When PtPb2S6 in C2/m, monoclinic is calculated with rVV10, the lowest optical phonon at the zone centre (negative if imaginary) is 45.30 cm⁻¹.
We ran PET-OMat-S (machine-learned potential) on AuKH3 in I4/mmm, tetragonal and found that its lowest optical phonon at the zone centre (negative if imaginary) is 44.17 cm⁻¹.
We ran MACE-MPA-0 (machine-learned potential) on Al5N2P2As in Imm2, orthorhombic (remark: doubtful: it relaxed to a cell whose proportions differ from the given one's by over 8%) and found that its lowest optical phonon at the zone centre (negative if imaginary) is 83.75 cm⁻¹.
We ran HSE06 on Mg4SSeTe2 in R3m and found that its lowest optical phonon at the zone centre (negative if imaginary) is 32.07 cm⁻¹.
We ran HSE06 on GaMgY in P63mc, hexagonal (under an applied pressure of 4 GPa) and found that its lowest optical phonon at the zone centre (negative if imaginary) is 63.42 cm⁻¹.
We ran PET-OMAD-S (machine-learned potential) on PtMgCdSb in F-43m, cubic and found that its lowest optical phonon at the zone centre (negative if imaginary) is 17.98 cm⁻¹.
When Al4SrBaS4Se4 in C222, orthorhombic (under an applied pressure of 4 GPa) is calculated with PBEsol, the lowest optical phonon at the zone centre (negative if imaginary) is 27.21 cm⁻¹.
When Ru2Si3 in P63/mmc is calculated with PBEsol, the lowest optical phonon at the zone centre (negative if imaginary) is 93.96 cm⁻¹.
When Pd2PtTi in P4/mmm, tetragonal is calculated with PBEsol, the lowest optical phonon at the zone centre (negative if imaginary) is 123.7 cm⁻¹, the resistivity from phonons at 300 K (in the basal plane) is 10.38 μΩ cm, the resistivity from phonons at 300 K (along c) is 10.21 μΩ cm, the electron-phonon coupling constant λ is 0.063 and the electrons' mean free path at 300 K is 54.36 nm.
When ThSrCl6 in R-3, rhombohedral (+0.75% shear, axes [11-20] and [0001]) is calculated with r²SCAN, the lowest optical phonon at the zone centre (negative if imaginary) is 51.66 cm⁻¹, the mean electronic relative permittivity is 2.764 and the long-wavelength refractive index (mean over directions) is 1.662.
We ran r²SCAN on Ag2Cu in P4/nmm and found that its lowest optical phonon at the zone centre (negative if imaginary) is 65.37 cm⁻¹.
When φ-In2Ag (-1.5% equibiaxial strain in (110)) is calculated with PET-OMAD-S (machine-learned potential), the lowest optical phonon at the zone centre (negative if imaginary) is 43.01 cm⁻¹.